{"compound": "β-Y2Si2O7", "system": "+2% biaxial strain in the (001) plane, other dimensions held", "method": "HSE06+BSE", "index of refraction at 589 nm (excitons included)": 1.849, "expt.": "unstrained Y2Si2O7 (phase not stated): refractive index = 1.744 (at 589 nm, greatest principal value)"}